Calculated properties

L21 Ni₂HfSn / r2SCAN / highest phonon energy: 24 meV
shandite Co₃InSnS₂ (01-15) surface, terminated by a half-occupied layer of CoSn over S, from the bulk band edges / r2SCAN / surface electron affinity: 4.49 eV
CrCoIr2 (Pmm2) / r2SCAN / unscreened plasma energy of free electrons: 5.34 eV / least unscreened plasma energy over polarisations: 4.44 eV / plasmonic quality −ε1/ε2 at 633 nm: 0.12 / sunlight absorbed by an opaque piece: 33 % / daylight through a 10 nm film: 11 % / width of hyperbolic range: 0.00 eV
amorphous germanium-tellurium-selenium-sulfur (14 at.% Ge, 36 at.% Te, 25 at.% Se and 25 at.% S) / r²SCAN+rVV10 (remark: a learned potential made the glass; its conductivities tend to be high) / Cahill-Pohl minimum thermal conductivity at 300 K: 0.26 W/(m K) / Cahill-Pohl minimum thermal conductivity at high temperature: 0.26 W/(m K) / longitudinal speed of sound: 2.25 km/s / transverse speed of sound: 1.23 km/s
TiAuGa2 (Cmcm) / r2SCAN / mean interband ε2 from 800 to 2500 nm: 38
Ca1 Cu2 K2 Se4 (C2/m, No. 12) / HSE06 / calculated band gap: 0.00 eV
Hf2Zr2C3 (C2/m) / PBEsol + spin-orbit coupling / electron phonon coupling lambda: 0.30 / three lowest branches share of lambda: 15 % / superconducting temperature: 0.00 K / superconducting temperature anisotropic: 0.00 K / Sommerfeld coefficient with phonon enhancement: 7.4 mJ/(K² mol of formula units) / states of both spins at Fermi level: 0.35 per eV per atom
Hf2Pd2AlSb (I-42d), Sb 3d5/2 core level / HSE06 / binding energy from the valence band top: 525.28 eV